Calculated properties

Al2BP3 [Imm2]
functional: PET-OMAD-S (machine-learned potential)
unit cell volume (12 atoms): 205.6 Å³

Hf1 O8 Ti1 W2 [Cmm2]
functional: r2SCAN
unit cell volume: 273.2 Å³
number of formula units Z: 2

H6 I2 Mg1 N2 [C2/m]
functional: r2SCAN+rVV10
unit cell volume: 331.1 Å³
number of formula units Z: 2
volume per atom: 15.05 Å³

As1 Bi1 Cs4 Sb4 [Fmm2]
functional: r2SCAN
unit cell volume (40 atoms): 1959 Å³

Ba2 Ga1 Mg3 [R-3m]
functional: HSEsol
unit cell volume (hexagonal axes): 545.5 Å³
number of formula units Z: 3

B1 C3 Ti3 [P4/mmm]
functional: HSE06
unit cell volume: 68.36 Å³
number of atoms in the cell: 7
volume per atom: 9.765 Å³

hafnium tungstate (HfW2O8) [P-3m1]
functional: r2SCAN+D3(BJ)
unit cell volume: 175.4 Å³
number of atoms in the cell: 11

alpha-quartz silicon dioxide [P3_221]
functional: non-SCC DFTB (tight binding)
unit cell volume: 110.7 Å³
number of formula units Z: 3

Fe6 Ge1 Si1 [Fm-3m]
functional: r2SCAN
unit cell volume: 383.4 Å³
number of formula units Z: 4

K2PbSnSb2 [P3m1]
functional: r2SCAN+rVV10
unit cell volume: 219.5 Å³
number of formula units Z: 1

Mn3 Te4 Ti1 [P-3m1]
functional: r2SCAN
unit cell volume: 195.4 Å³
number of atoms in the cell: 8

La2 Sn1 Zn3 [Fmmm]
functional: r2SCAN
unit cell volume: 1184 Å³
number of formula units Z: 8

Au10 Bi1 In1 [C2]
functional: PBEsol
unit cell volume: 440.9 Å³
number of formula units Z: 2

Co3 Ga1 [Cmcm]
functional: PBEsol
unit cell volume: 175.4 Å³
number of atoms in the cell: 16

Cu1 Li3 Mg1 N2 [Imma]
functional: HSE06
unit cell volume (Z = 4): 313.0 Å³

CdGeN2 [Pna21]
functional: r2SCAN
unit cell volume (16 atoms): 209.9 Å³
volume per atom: 13.12 Å³

nickel triphosphide (NiP3) [Im-3]
functional: r2SCAN
unit cell volume: 473.9 Å³
number of formula units Z: 8
volume per atom: 14.81 Å³

La1 O2 Rb1 [R-3m]
functional: PBEsol
unit cell volume (hexagonal axes): 231.5 Å³
number of formula units Z: 3

Ir1 Li1 Te2 [P-3m1]
functional: PBEsol
unit cell volume (Z = 1): 84.21 Å³
volume per atom: 21.05 Å³

As1 Fe2 O5 [C2/c]
functional: r2SCAN+U
unit cell volume (32 atoms): 385.6 Å³

lanthanum orthophosphate (LaPO4) [I4_1/a]
functional: r2SCAN
unit cell volume: 297.0 Å³
number of formula units Z: 4

Hf2 Nb1 O10 Zr2 [R-3m]
functional: MACE-MPA-0 (machine-learned potential)
unit cell volume (hexagonal axes, Z = 3): 497.3 Å³
volume per atom: 11.05 Å³

B2 F7 Na1 [Cmcm]
functional: r2SCAN+rVV10
unit cell volume (40 atoms): 552.8 Å³
volume per atom: 13.82 Å³

Ag3 Ba8 Cu3 Zn2 [P1]
functional: r2SCAN
unit cell volume (16 atoms): 564.4 Å³

Zr2CN [Pnnm]
functional: HSEsol
unit cell volume: 97.50 Å³
number of formula units Z: 2

C3 Ta1 Zr5 [P31m]
functional: r2SCAN
unit cell volume (9 atoms): 149.8 Å³

PtGaSi [F-43m]
functional: PBEsol
unit cell volume: 198.8 Å³
number of atoms in the cell: 12

PrPdSn [P-62m]
functional: r2SCAN
unit cell volume: 211.0 Å³
number of atoms in the cell: 9

tetragonal triuranium silicide
functional: MACE-MPA-0 (a learned potential that was trained on PBE), at its own relaxed structure and not DFT's
unit cell volume: 302.9 Å³
number of atoms in the cell: 16

Al2 Ir1 Ti1 [I4/mmm]
functional: PBE
unit cell volume: 118.2 Å³
number of formula units Z: 2

Ir1 Mo8 O32 Sc7 [C2/m]
functional: r2SCAN+U
unit cell volume: 1108 Å³
number of atoms in the cell: 96
volume per atom: 11.54 Å³

HfRh3In2 [Cmmm]
functional: r2SCAN
unit cell volume (24 atoms): 400.9 Å³